Computed values

Task: estimate the r2SCAN+rVV10 result for AgInP2Se6 in #163.
Answer: formation energy -0.32 eV/atom

Task: estimate the r²SCAN result for MgNiSb in #62.
Answer: formation energy -0.33 eV/atom

Q: What does LDA give for SrYAgSe3 in #63 (remark: doubtful: it includes the strain energy of another functional's geometry)?
A: The formation energy is -1.53 eV/atom.

Task: estimate the B3LYP result for Li2Pt3B in P4332.
Answer: formation energy -0.73 eV/atom